First-principles data

CdAlSbSe (R3m); AMSET without the carriers' screening of phonons (r2SCAN's bands fitted to HSE06's, with spin-orbit coupling); electron mobility at 600 K (AMSET) 199 cm²/(V s); AMSET power factor at 600 K and optimal electron doping 6.5 μW/(cm K²); n-type Seebeck coefficient S (10¹⁹ cm⁻³, 600 K, AMSET) -167 uV/K; zT_max (n-type, 600 K, assumed κ<sub>lat</sub>) 0.31; electron drift mobility along the second-best axis at T = 600 K from AMSET 178 cm²/(V s); polar optical phonon scattering rate of electrons in the pure crystal at 600 K 52.7 per ps
KLi<sub>4</sub>Mg<sub>2</sub>Bi<sub>2</sub>Sb (R3m), temperature: 600, bands: hse06, carriers: electrons, doping: 19; AMSET without the carriers' screening of phonons (r2SCAN's bands fitted to HSE06's, with spin-orbit coupling); electron mobility at 600 K (AMSET) 21 cm²/(V s); electron drift mobility along the second-best axis at T = 600 K from AMSET 30 cm²/(V s); relative contribution of polar optical phonons to electron scattering in the pure crystal at 600 K 93 %; polar optical phonon scattering rate of electrons in the pure crystal at 600 K 155.3 per ps; AMSET carrier mobility at an n-type doping level of 10¹⁹ cm⁻³ and T = 600 K 20 cm²/(V s); σ (AMSET, n<sub>e</sub> = 10¹⁹ cm⁻³, T = 600 K) 32 S/cm